DFT results

DFT (r2SCAN) gives Sr2CuN2 (space group I4/mmm) an elastic stiffness C11 of 111 GPa, an elastic stiffness C12 of 59.3 GPa, an elastic stiffness C13 of 40.9 GPa, an elastic stiffness C33 of 180 GPa, an elastic stiffness C44 of 26.9 GPa and an elastic stiffness C66 of 51.6 GPa.
DFT (PBEsol) gives AgSeF6 (space group Fm-3m) (on the lattice of AgTeF6) a frequency of the lowest Γ-point optical mode (negative values denote imaginary frequencies) of 72.84 cm^-1.
DFT (r2SCAN) predicts that the rubidium silver cadmium fluoride Rb₂AgCdF₆ (space group I4/mmm, tetragonal) has an average Bader charge of Rb of 0.91 e, an average Bader charge of Ag of 1.25 e, an average Bader charge of Cd of 1.50 e and an average Bader charge of F of -0.76 e.
DFT (r2SCAN) predicts that the magnesium gold germanide Mg₄Au₃Ge (space group P4/mmm, tetragonal) has a D(EF) with spin-orbit interaction of 0.28 per eV per atom.
r²SCAN+rVV10 gives CsRbSe5 (space group P212121) a G-modulus of 8 GPa and an E-modulus of 21 GPa.
hybrid DFT (HSE06) gives an Al self-interstitial in lithium aluminum nitride (space group Ia3̄, cubic) (remark: further charges may be stable) an E(1+/0) - E_VBM of 4.08 eV and an E_CBM - E(1+/0) of 0.07 eV.
DFT (r2SCAN) predicts that the gold indium palladium antimonide Au₂InPdSb₂ (space group R3m, rhombohedral) has a calculated E_gap of 0.00 eV.
DFT (r2SCAN) gives TeSe (space group P1) a powder d_eff of 291 pm/V, a largest second-harmonic generation d coefficient for all-parallel polarisations of 478 pm/V and a Miller's delta of 0.055 pm/V.
DD-RSH-CAM gives As on the S site in niobium sulfide NbS₄ (space group C2/c, monoclinic) (site 8f at 0.25 0.44 0.56) an E(0/1−) - E_VBM of 0.93 eV and an E_CBM - E(0/1−) of 0.93 eV.
DFT (r2SCAN) gives TiNi5Si (space group P4/mmm) an elastic stiffness C11 of 290 GPa, an elastic stiffness C12 of 157 GPa, an elastic stiffness C13 of 157 GPa, an elastic stiffness C33 of 287 GPa, an elastic stiffness C44 of 108 GPa and an elastic stiffness C66 of 104 GPa.
DFT (r2SCAN) gives the 99Ru nuclear gamma resonance (NGR) spectrum of intermetallic Ti₅RuRh₄ (space group P4/mmm, tetragonal) a Ru isomer shift relative to Ru metal of 0.00 mm/s, an e²qQ for Ru of -0.10 mm/s, a zz component of the Ru electric-field-gradient tensor in its principal axis system of -1.29 ×10²¹ V/m² and an asymmetry parameter η of the Ru EFG tensor of 0.00.
r²SCAN+rVV10 predicts that La2CuSb4 (space group P-4m2) has a 5s orbital population per Sb atom (occupied states) of 1.6, a mean energy of the filled antimony 5s states measured from the Fermi level of -9.02 eV, a 5p orbital population per Sb atom (occupied states) of 3.5 and a mean energy of the filled antimony 5p states measured from the Fermi level of -2.32 eV.
a fit to the RPA's screening (on r²SCAN's bands) gives calcium indium sulfide (space group Imma, orthorhombic) an inverse screening length of 1.23 Å⁻¹.
r²SCAN+rVV10 shifted to the HSE06 gap predicts that SmYNBr3 (space group C2/m) has a refractive index extrapolated to infinite wavelength of 2.07, an electronic dielectric constant of 4.30, a n at 589 nm of 2.14, a Δn(λ → ∞) of 0.060, a Δn(589 nm) of 0.071 and an Abbe's number of 22.
hybrid DFT (HSE06) predicts that the indium aluminum gallium oxide InAlGa₂O₆ (space group Cm, monoclinic) has a calculated E_gap of 4.07 eV.
DFT (r2SCAN) predicts that YRh3Zn2 (space group P6/mmm) has a resistivity–mean free path product along the worst axis of 16.4 ×10⁻¹⁶ Ω m².
hybrid DFT (HSE06) predicts that Sb on Ga's site in GaAlSb2 (space group I-42d) has an E(2+/1+) - E_VBM of 0.45 eV, an E_CBM - E(2+/1+) of 0.97 eV, an E(1+/0) - E_VBM of 0.84 eV and an E_CBM - E(1+/0) of 0.58 eV.
WC gives intermetallic Pt₂AuZn (space group Pmm2, orthorhombic) a density of states N(E) averaged over approximately EF ± 0.2 eV of 0.429 states/eV per atom and a Fermi-surface average of vF of 6.111 10⁵ m/s.
hybrid DFT (HSE06) predicts that rock salt lanthanum mononitride (space group Fm3̄m, cubic) has a calculated E_gap of 0.73 eV.
DFT (r2SCAN) gives AuGeP (space group C2, monoclinic) a phonon cutoff frequency of 433 cm^-1, a ⟨ωph⟩ of 211 cm^-1, an equivalent Debye temperature for the first phonon frequency moment of 404 K, a largest gap in the vibrational density of states (VDOS) of 55 cm^-1, a zero-point energy of 39.2 meV/atom and a constant-volume specific heat capacity at 298 K of 0.224 kJ/(kg K).
DFT (r2SCAN) predicts that La2HfO5 (space group C2/c) (at 300 K) has a heat-carrier mean free path (median) of 20 nm, a median phonon group velocity (heat-carrying modes) of 2.7 km/s and a median τph (heat carriers) of 6.5 ps.
r²SCAN+U gives Li2NiW2O8 (space group P-1) a magnetic moment per atom of 0.00 μB per atom.
DFT (r2SCAN) predicts that rock salt dysprosium monophosphide (remark: metallic, and in good metals electrons carry most of the heat) has a ratio of bulk to shear moduli (K/G) of 1.39, a longitudinal sound velocity of 5.06 km/s, a transverse sound velocity of 3.07 km/s, a Debye-averaged speed of sound of 3.39 km/s, a Debye temperature TD of 356 K and a κ_min of 0.78 W/m·K.
r²SCAN+rVV10 gives a film of LaCrO₃(001) [Pnma] on NaMgF₃(001) [Pnma] a separation work of 2.26 J m-2, a shortest interfacial contact distance of 2.00 Å and an interfacial dipole of 0.265 eV.